Within HSE06, tetragonal TmZnAsO [P4/nmm] (remark: without spin-orbit coupling) is found to have a complexity factor of the electrons in HSE06 of 1.2, an electron mass in HSE06, in the lightest direction of 0.26 mₑ, an electron mass in HSE06, in the heaviest direction of 1.14 mₑ, a least vertical distance from the electrons' band to the next, near its edge, in HSE06 of 0.06 eV, an assured complexity factor of the electrons in HSE06 of 1.2 and an assured density-of-states mass of the electrons in HSE06 of 0.34 mₑ.